[r2SCAN] tetragonal Al4Ni15Sc (P4/mmm): local magnetic moment on Sc = -0.08 μ_B
[r2SCAN] trigonal O6PtRuSr (P312): local magnetic moment on Pt = -0.07 μ_B, local magnetic moment on Ru = 1.18 μ_B, local magnetic moment on O = 0.07 μ_B
[r²SCAN+rVV10] orthorhombic BiMnSe5Sn2 (Cmc21): local magnetic moment on Mn = 3.90 μ_B
[r2SCAN] monoclinic CoLa8Pd2 (C2/m): local magnetic moment on Co = 0.18 μ_B
[r2SCAN] Nb2CrB2 (P4/mbm): local magnetic moment on Nb = -0.06 μ_B, local magnetic moment on Cr = 0.34 μ_B
[r²SCAN+rVV10] cubic Cl6NpRb2 (Fm-3m): local magnetic moment on Np = 2.85 μ_B
[r2SCAN] rhombohedral Fe9NbTi2 (R-3m): local magnetic moment on Ti = -1.06 μ_B, local magnetic moment on Nb = -0.71 μ_B
[r²SCAN+U+rVV10] TlV2Cl8 (C2/m): local magnetic moment on V = 1.34 μ_B
[r2SCAN] CrCu13Ge3S16 colusite: local magnetic moment on Cr = 1.09 μ_B
[r2SCAN] orthorhombic CdCsF6Zn (Imma): local magnetic moment on Cd = 0.07 μ_B, local magnetic moment on Zn = 0.25 μ_B
[r²SCAN+rVV10] triclinic Br6CsIn2Pu (P1): local magnetic moment on Pu = 4.81 μ_B
[r2SCAN] CoNi2Cu (R3m): local magnetic moment on Co = 1.98 μ_B
[r2SCAN] cubic Ru2SnZn (Fm-3m): local magnetic moment on Ru = 0.22 μ_B
[r2SCAN] rhombohedral EuO8P2Sr2 (R-3m): local magnetic moment on Eu = 6.82 μ_B
[r2SCAN] tetragonal CoNi3Pt12 (P4/mmm): local magnetic moment on Co = 2.30 μ_B
[r2SCAN] rhombohedral Co8VZr3 (R3m): local magnetic moment on V = 1.76 μ_B
[r2SCAN] orthorhombic Sc2SeY (Cmcm): local magnetic moment on Y = 0.11 μ_B, local magnetic moment on Sc = 0.17 μ_B
[r²SCAN+U] rhombohedral Cu2MnO6Te (R3): local magnetic moment on Mn = 4.15 μ_B
[r2SCAN] tetragonal FeGa2NiRh4 (P4/mmm): local magnetic moment on Fe = 3.41 μ_B, local magnetic moment on Ni = 1.00 μ_B, local magnetic moment on Rh = 0.54 μ_B
[r2SCAN] Ba3SnRuO7 (I4mm): local magnetic moment on Ru = 1.16 μ_B
[r2SCAN] GdHg (Pm-3m): local magnetic moment on Gd = 7.36 μ_B, local magnetic moment on Hg = 0.05 μ_B
[r2SCAN] tetragonal GaTiY (P4/nmm): local magnetic moment on Y = 0.23 μ_B, local magnetic moment on Ti = 1.14 μ_B, local magnetic moment on Ga = -0.07 μ_B
[r²SCAN+rVV10] monoclinic Cs2PuTe6U2 (C2/m): local magnetic moment on U = 2.48 μ_B, local magnetic moment on Pu = 4.97 μ_B
[r2SCAN] monoclinic FePd13 (C2/m): local magnetic moment on Fe = 3.54 μ_B